Formula & Functional & Remark & Computed insulator gap [eV] \\
\hline
4H-SiC–a-B0.9P0.1O1.6 interface & dielectric-dependent PBE0 & a learned potential made the glass & 10.513 \\
1L WSe2–a-Hf0.8Al0.2O1.9 interface & dielectric-dependent PBE0 & a learned potential made the glass; this method failed its lab check & 6.390 \\
amorphous Ba0.8Ga0.2O0.94N0.1 on 4H-SiC & dielectric-dependent PBE0 & a learned potential made the glass & 2.946 \\
4H-SiC–a-Y0.7B0.3O1.5 interface & dielectric-dependent PBE0 & a learned potential made the glass & 6.491 \\